| formula | symmetry | system | method | computed band gap in the photodiode [eV] |
|---|---|---|---|---|
| Hg3HfTe2Br6 | P-3m1 | wavelength: 355, thickness: 2000, diameter: 50, bias: 3, gap: HSE06, bands: semilocal | HSE06, with r²SCAN's spin-orbit correction | 3.24 |